Task: estimate the r2SCAN + SOC result for holes in CsZn2(BO3)Cl2 (R32).
Answer: Seebeck coefficient at 300 K and a carrier concentration of 1e+18 cm⁻³ 668 μV/K, Seebeck coefficient at 300 K and a carrier concentration of 1e+19 cm⁻³ 470 μV/K, Seebeck coefficient at 300 K and a carrier concentration of 1e+20 cm⁻³ 272 μV/K and Seebeck coefficient at 300 K and a carrier concentration of 1e+21 cm⁻³ 89 μV/K